## Th₃NiAs₆ in P4/nmm
r2SCAN results
net magnetic moment: 0.00 μB per formula unit